At the r²SCAN+U level, YU₂O₆ (Imm2, #44) shows an electron mass (along c) of 2.9 m_e, an electron mass (along b) of 4.9 m_e and an electron mass (along a) of 18 m_e.
At the HSE06 hybrid DFT level, the (110) surface of Zr4TiIn5 (P4/mmm) (6.5 Å film) shows a computed band gap of 0.00 eV.
At the DFT (PBEsol) level, V₃Co₉Si₄ (Pm-3m, #221) shows a formation energy of -0.44 eV per atom.
At the r2SCAN meta-GGA level, LaInWO₆ (P-31c, #163) shows a field gradient Vzz (La) of -0.49 ×10²¹ V/m², a field gradient's asymmetry (La) of 0.00, a quadrupole coupling size (La) of 2.42 MHz, a highest NQR line (La) of 0.520 MHz, a field gradient Vzz (In) of 3.98 ×10²¹ V/m² and a field gradient's asymmetry (In) of 0.00.
According to r2SCAN meta-GGA, V₄AuZnC₂ (P-6m2, #187) has an electrons per atom (filled shells, C 2p) of 3.3 and a band centre from the Fermi level (filled shells, C 2p) of -4.62 eV.
At the r2SCAN meta-GGA level, the (101) facet of Co₃Ga₂Sb₂ (Immm, #71) shows a work function of 4.38 eV.
At the MACE-MPA-0 (machine-learned potential) level, Sc₃Au₂Cu (P-3m1, #164) shows a bulk modulus of 82 GPa.
At the r²SCAN+rVV10 shifted to the HSE06 gap level, AgSeS₅ (P-1, #2) shows a refractive index at 589 nm (at 26° from a) of 1.61, a refractive index at 589 nm (at 25° from c) of 2.14 and a refractive index at 589 nm (at 43° from b) of 2.83.
At the HSE06 hybrid DFT level, F_O in low clinoenstatite magnesium metasilicate (Wyckoff position 4e at (0.39, 0.22, 0.51)) shows a transition level above valence band (+1/-1) of 4.68 eV and a transition level below conduction band (+1/-1) of 2.06 eV.
According to HSE06 hybrid DFT, the (10-10) facet of Sr₃Mg₂Cu₂P₄ (P-3m1, #164) (half a plane of Sr termination above MgCuP₂, from the bulk band edges) (remark: The ionisation energy lies outside the usual range, so it may be wrong) has a surface electron affinity of 1.00 eV.
According to r²SCAN+rVV10 shifted to the HSE06 gap, K₂Ag₂TiS₄ (C222, #21) has a refractive index at long wavelengths of 2.25, an electronic permittivity of 5.05, a refractive index at 589 nm of 2.40, a birefringence at long wavelengths of 0.042, a birefringence at 589 nm of 0.044 and an onset of direct absorption at 1 per μm of 2.90 eV.
At the r2SCAN meta-GGA level, SmRu₂B₂ (Fddd, #70) shows an interband ε2 (3 eV) of 15 and an interband ε2 (5 eV) of 9.7.
At the r2SCAN meta-GGA level, ZrPdCu₂ (Pmmn, #59) shows a computed band gap of 0.00 eV.
According to DFT-LDA, Zn₅S₄Te (I-4m2, #119) has an elastic Debye temperature of 325.0 K.
At the DFT (PBEsol) level, Zr₃CuC (Cmcm, #63) shows a resistivity at 300 K of 39.9 μΩ cm.
According to HSE06 hybrid DFT, CuPuF₅ (C2/c, #15) has a computed least direct gap of 0.80 eV.
At the r2SCAN meta-GGA level, LaRuGa₄ (Cmcm, #63) shows a resistivity times mean free path along worst axis of 40.4 ×10⁻¹⁶ Ω m².
At the r²SCAN+rVV10 level, Hg3TiO2F6 (R-3m) shows a mean electron effective mass of 0.38 electron masses.
When the interface of HfSiO4 with Ga2O3 is measured, the valence band offset is 0.02 eV (Ga2O3's edge is the higher, ALD-deposited HfSiO4 film, XPS) and the conduction band offset is 2.38 eV (HfSiO4's edge is the higher, ALD-deposited HfSiO4 film, from valence offset and gaps, XPS). According to r²SCAN+rVV10 with HSE06 band edges, HfSiO₄ (110)/monoclinic Ga₂O₃ (100) has a valence offset (film less substrate) of -1.54 eV and a conduction offset (film less substrate) of 1.58 eV.
According to r²SCAN+U, Mn₅Cr₃O₁₆ (Cm, #8) has a magnetisation of 1.00 T.
At the r²SCAN+rVV10 level, the (001) facet of BaCaMnTe₃ (Cmcm, #63) (half a plane of Ca termination above Te, from the bulk band edges) shows a surface electron affinity of 2.89 eV.
According to r2SCAN meta-GGA, Sc6IrGe2 (P-62m) has a site moments (Ge) of -0.04 μB.
According to r2SCAN meta-GGA, KNa₄CuO₂Se (P4/mmm, #123) has a field gradient Vzz (K) of -2.32 ×10²¹ V/m², a field gradient's asymmetry (K) of 0.00, a quadrupole coupling size (K) of 3.39 MHz, a highest NQR line (K) of 1.69 MHz, a field gradient Vzz (Na) of -2.77 ×10²¹ V/m² and a field gradient's asymmetry (Na) of 0.11.
At the r2SCAN meta-GGA level, Cu₁₃Ge₃WS₁₆ (P-43n, #218) shows a mean on site force constant (Cu) of 76 N/m, a mean on site force constant (Ge) of 224 N/m, a mean on site force constant (W) of 417 N/m and a mean on site force constant (S) of 164 N/m.